Simulation summary

formula & symmetry & system & theory & remark & result & measured \\
\hline
orthorhombic Tb3Pt2Ga9 & Immm & - & r²SCAN & 4f levels left out & energy above the convex hull 11 meV per atom; DOS(EF) 0.28 per eV per atom; bare Sommerfeld coefficient 9.1 mJ/(mol K²); crystal density 9.70 g/cm3; formation enthalpy with spin-orbit coupling -0.766 eV atom⁻¹ & - \\
TaNbCrRu & F-43m & - & r²SCAN & - & energy above the convex hull 59 meV per atom; crystal binding energy relative to isolated atoms 6.24 eV atom⁻¹; DOS(EF) 0.32 per eV per atom; bare Sommerfeld coefficient 3.04 mJ/(mol K²); crystal density 11.66 g/cm3; formation enthalpy with spin-orbit coupling -0.208 eV atom⁻¹ & - \\
monoclinic CsCaFe2Cl8 & C2/m & - & r2SCAN+U+rVV10 & - & energy above the convex hull 94 meV per atom; DOS(EF) 0.74 per eV per atom; bare Sommerfeld coefficient 21.0 mJ/(mol K²); crystal density 2.62 g/cm3 & - \\
paramontroseite vanadium dioxide (VO2) & - & - & PBEsol+DMFT & - & γ 27.246 mJ/(mol K²) & - \\
orthorhombic Ti2B3 & Cmcm & - & r2SCAN+DMFT at 600 K with a fixed double counting & - & DMFT magnetic-ion character of the band-edge states (lesser of the two edge values, 0 if there is no gap or a broad band defines it) 0.00 %; electronic heat capacity coefficient by DMFT 3.45 mJ/(mol K²) & - \\
orthorhombic BaCrSe3 & C222_1 & - & r2SCAN+rVV10 & - & energy above the convex hull 58 meV per atom; crystal binding energy relative to isolated atoms 4.15 eV atom⁻¹; DOS(EF) 0.51 per eV per atom; bare Sommerfeld coefficient 6.00 mJ/(mol K²); crystal density 5.71 g/cm3 & - \\
orthorhombic V13Ga3 & Amm2 & - & r²SCAN & - & energy above the convex hull 16 meV per atom; crystal binding energy relative to isolated atoms 4.52 eV atom⁻¹; DOS(EF) 0.77 per eV per atom; bare Sommerfeld coefficient 29.0 mJ/(mol K²); crystal density 6.57 g/cm3 & - \\
monoclinic W2Mo2Co & Cm & (010)-oriented surface, d_slab = 6.3 Å & PBEsol+DMFT & - & γ 18.735 mJ/(mol K²) & - \\
orthorhombic ZrC2N4 & Pbcn & - & PET-MAD, harmonic, at constant volume, on a structure that the potential relaxed and DFT didn't & - & constant-volume heat capacity CV at 298 K (MLIP, harmonic approximation) 90.3 J/(mol K) & - \\
Eu3Cu2Zn2P4 & P-3m1 & - & r²SCAN & - & energy above the convex hull 0.0 meV per atom; crystal binding energy relative to isolated atoms 3.76 eV atom⁻¹; DOS(EF) 0.26 per eV per atom; bare Sommerfeld coefficient 6.8 mJ/(mol K²); crystal density 6.48 g/cm3 & - \\
orthorhombic La3PdO & Pnma & - & r²SCAN & - & energy above the convex hull 29 meV per atom; crystal binding energy relative to isolated atoms 5.30 eV atom⁻¹; DOS(EF) 0.74 per eV per atom; bare Sommerfeld coefficient 8.75 mJ/(mol K²); crystal density 7.24 g/cm3 & - \\
CsC8 & P6/mmm & - & r²SCAN & - & SC gap 0.034 meV; London penetration depth λL 60 nm; superconducting coherence length 2800 nm; renormalized Sommerfeld coefficient γ0(1 + λep) 6.4 mJ/(K² mol of formula units); Fermi-level density of states g(EF) summed over spin 0.22 per eV per atom; ωp 3.9 eV & CsC8 (phase not stated): Sommerfeld coefficient = 5.67 mJ/(mol K²) (low-temperature specific heat); CsC8 (phase not stated): plasma energy = 2 eV (single crystal, along c, approximate, effective Drude value, E parallel to c, polarized optical reflectance) \\
tetragonal Rh5Co & P4/mmm & - & PBEsol+DMFT & - & γ 36.576 mJ/(mol K²) & - \\
trigonal LaPdIrO6 & P-31c & - & r²SCAN & - & phonon entropy Sph(50 K) 19.8 J/(mol K); phonon entropy Sph(100 K) 56.7 J/(mol K); phonon entropy Sph(200 K) 129.6 J/(mol K); phonon entropy Sph(298 K) 192.6 J/(mol K); phonon entropy Sph(600 K) 328.5 J/(mol K); phonon entropy Sph(1000 K) 438.3 J/(mol K) & - \\
orthorhombic IrAgB & Fdd2 & - & r²SCAN & - & energy above the convex hull 39 meV per atom; crystal binding energy relative to isolated atoms 5.53 eV atom⁻¹; DOS(EF) 0.17 per eV per atom; bare Sommerfeld coefficient 1.20 mJ/(mol K²); crystal density 13.08 g/cm3; formation enthalpy with spin-orbit coupling -0.118 eV atom⁻¹ & - \\
orthorhombic Mn3B4 & Immm & (010) in-plane biaxial strain of +2%, no out-of-plane cell relaxation & PBEsol+DMFT & - & γ 80.64 mJ/(mol K²) & - \\